{"compound": "Ba₂WO₅", "space_group": "Pnma", "system": "+3% [001] uniaxial strain", "method": "DFT (PBEsol)", "remark": "without LO-TO splitting", "highest-frequency Γ mode without LO–TO splitting [1/cm]": 828}